Computed values

[r2SCAN meta-GGA] YSF (Pnma, orthorhombic): EFG V_zz (Y) = 2.38 ×10²¹ V/m², (V_xx − V_yy)/V_zz at the Y site = 0.94, EFG V_zz (S) = -1.54 ×10²¹ V/m², (V_xx − V_yy)/V_zz at the S site = 0.15, magnitude of the S quadrupole coupling constant = 2.58 MHz, highest NQR transition frequency for S = 1.30 MHz
[r²SCAN+rVV10] Sr3Ca2Bi3 (P63/mcm): Sr 4d PDOS at E_F (states/eV/Sr atom) = 0.050, Ca 3d PDOS at E_F (states/eV/Ca atom) = 0.005, Bi 6s PDOS at E_F (states/eV/Bi atom) = 0.001, Bi 6p PDOS at E_F (states/eV/Bi atom) = 0.017